DFT results

Crystal; Symmetry; Functional; Remark; Result
Bi4O7; P-1; DFT-r2SCAN; -; cell volume (Z = 2) 344.1 Å³
SnPt3Se8; C2/m; r²SCAN+D3(BJ); -; "cell volume (Z = 2) 544.6 Å³; volume per atom 22.69 Å³"
TiSe (titanium monoselenide); P-6m2; DFT (LDA); -; "cell volume 32.34 Å³; number of formula units Z 1"
tetragonal lead tetroxide; -; DFT-r2SCAN; -; "cell volume 525.3 Å³; number of atoms in the cell 28"
Pd2PtHg2O8; C2/m; DFT-r2SCAN; -; cell volume (Z = 2) 340.9 Å³
LiBa2CuAs2; P-6m2; N12; -; "cell volume 151.5 Å³; number of formula units Z 1"
CsRbAgBi; P21/m; DFT-PBEsol; -; cell volume (8 atoms) 320.8 Å³
Ca3Al2Si3O12; Ia-3d; r²SCAN+rVV10; -; cell volume (160 atoms) 1650 Å³
PbCdSn2Se4; Pmmm; LAK; -; "cell volume 229.6 Å³; number of formula units Z 1"
SrSnSiO5; C2/c; DFT-r2SCAN; -; "cell volume 413.4 Å³; number of formula units Z 4"
Al2SnAs2; R3m; r²SCAN+rVV10; -; "cell volume (hexagonal axes) 1456 Å³; number of atoms in the cell 60; volume per atom 24.27 Å³"
BBiO4; I-4; revPBE; -; "cell volume 184.3 Å³; number of atoms in the cell 12; volume per atom 15.36 Å³"
InGaN2; P3m1; DFT-PBE; -; cell volume (4 atoms) 56.41 Å³
TlO4Cl; F-43m; DFT (LDA); -; cell volume (24 atoms) 387.2 Å³
HgMnS2; R3m; SevenNet-0 (machine-learned potential); not the ground state; "cell volume (hexagonal axes) 293.6 Å³; number of formula units Z 3"
PrLa3MnPt; I-4m2; DFT-PBE; -; cell volume (48 atoms) 1437 Å³
HfPt5; Cmmm; DFT-HSE06; -; cell volume (12 atoms) 189.5 Å³
NbNiSi; P4/nmm; DFT-PBEsol; -; cell volume (Z = 2) 79.92 Å³
K3NaRu2O8; C2/c; DFT-r2SCAN; -; "cell volume 924.0 Å³; number of formula units Z 4"
RuCoNi2Ge4; Pm; DFT-r2SCAN; -; "cell volume 217.6 Å³; number of atoms in the cell 16"
VOCl; Pmmn; optB86b-vdW; -; cell volume (6 atoms) 96.48 Å³
Ag2HgSnTe2Se2; C2; r²SCAN+rVV10; -; "cell volume 486.2 Å³; number of atoms in the cell 16"
Au2AlBSe4; I-4; PET-OMAD-S (machine-learned potential); -; "cell volume (16 atoms) 337.8 Å³; volume per atom 21.11 Å³"
KCaPS4; P21; DFT-PBE; -; cell volume (14 atoms) 366.7 Å³